Calculated properties

Bi2MnSe4 in C2/m by r2SCAN+rVV10 -> total spin moment 0.00 μB/formula unit
FrLiMg2Bi2 intermetallic in P-3m1 by r²SCAN -> total magnetization 0.00 μB per formula unit
aluminum oxide (Al3O4) in P2_1/m by r2SCAN+rVV10 -> magnetic moment 0.00 μB per formula unit
Mg24Zn4V3MoO32 in P4/mmm by r2SCAN+U (remark: the magnetic order is undecided) -> total spin moment 1.00 μB per formula unit
BaHgOTe in P63mc by HSEsol -> net moment 0.00 μB/formula unit
copper palladium oxide (CuPd4O8) in R3m by PBEsol -> net moment per formula unit 0.22 μB
Sb2SeS2 in Pnma by r2SCAN+rVV10 -> net moment 0.00 μB/formula unit
MgZr2C in P63/mmc by r²SCAN -> net magnetic moment 0.2 μB per formula unit
BiAlCl4 in R3 by r²SCAN -> total spin moment 0.00 μB/formula unit
Sb4Se5S in R-3m by r2SCAN+rVV10 -> magnetic moment 0.00 μB per formula unit
Sb2SiO5 in P2_1/c by r²SCAN -> magnetic moment per formula unit 0.00 μB
K2InSb2 in Pnma by r2SCAN+rVV10 -> net magnetic moment 0.00 μB per formula unit
Tl2GeO3 in Cmce by r²SCAN -> total magnetic moment 0.00 μB per formula unit
Cr2Ru3Rh3Zn4 intermetallic in Pmmm by SCAN+rVV10 (remark: doubtful; another spin order may be lower) -> magnetic moment per formula unit 4.33 μB
PuCo2 in Fd-3m by r²SCAN -> magnetic moment 6.72 μB/formula unit
Hg2AuTe2I in C2 by r2SCAN+rVV10 -> total magnetic moment 0.00 μB per formula unit